[r2SCAN + spin-orbit coupling] Mn3Co4Al (I4/mmm): MCA constant = -0.13 MJ/m³, magnetic anisotropy ΔE = -0.011 meV per magnetic atom, spin magnetization = 1.54 T
[r2SCAN + spin-orbit coupling] C14 Laves phase TiFe2 (P63/mmc): MCA constant = -0.22 MJ/m³, magnetic anisotropy ΔE = -0.027 meV per magnetic atom, spin magnetization = 1.00 T
[r2SCAN + spin-orbit coupling] Sr2FeO3 (Immm): MCA constant = 0.013 MJ/m³, magnetic anisotropy ΔE = 0.0075 meV per magnetic atom
[r2SCAN + spin-orbit coupling] Mn₅N₄O (Immm): MCA constant = 0.16 MJ/m³, magnetic anisotropy ΔE = 0.019 meV per magnetic atom
[r2SCAN + spin-orbit coupling] Co₃FeY₂ (P6₃/mmc): MCA constant = -0.50 MJ/m³, magnetic anisotropy ΔE = -0.074 meV per magnetic atom, spin magnetization = 0.70 T
[r2SCAN + spin-orbit coupling] CaRu2 (P63/mmc): MCA constant = 1.13 MJ/m³, magnetic anisotropy ΔE = 0.19 meV per magnetic atom, spin magnetization = 0.19 T
[r2SCAN + spin-orbit coupling] Cu₂FeNi₅ (I4/mmm): MCA constant = -0.55 MJ/m³, magnetic anisotropy ΔE = -0.050 meV per magnetic atom, spin magnetization = 0.84 T
[r2SCAN + spin-orbit coupling] CoNaSe₃V (P2₁/m): MCA constant = 1.32 MJ/m³, magnetic anisotropy ΔE = 0.50 meV per magnetic atom, spin magnetization = 0.07 T
[r2SCAN + spin-orbit coupling] Mn3Cr3Te8 (R-3m): MCA constant = 1.63 MJ/m³, magnetic anisotropy ΔE = 0.65 meV per magnetic atom, magnetic anisotropy field HK = 5.8 T, magnetic hardness parameter = 2.03, theoretical maximum energy product = 99 kJ/m³, spin magnetization = 0.70 T
[r2SCAN + spin-orbit coupling] MgMnO₁₂V₄ (C2): MCA constant = 0.039 MJ/m³, magnetic anisotropy ΔE = 0.060 meV per magnetic atom, magnetic anisotropy field HK = 0.41 T, magnetic hardness parameter = 0.94, theoretical maximum energy product = 11 kJ/m³, spin magnetization = 0.24 T
[r2SCAN + spin-orbit coupling] Co₄Hf₅Zn (P4/mmm): MCA constant = 0.79 MJ/m³, magnetic anisotropy ΔE = 0.20 meV per magnetic atom
[r2SCAN + spin-orbit coupling] Co₆GaLa₁₂ (Im-3): MCA constant = 0.092 MJ/m³, magnetic anisotropy ΔE = 0.050 meV per magnetic atom
[r2SCAN + spin-orbit coupling] VPdAu6 (P4/mmm): MCA constant = 0.22 MJ/m³, magnetic anisotropy ΔE = 0.19 meV per magnetic atom
[r2SCAN + spin-orbit coupling] Ti2VGe (P4/mmm): MCA constant = 0.19 MJ/m³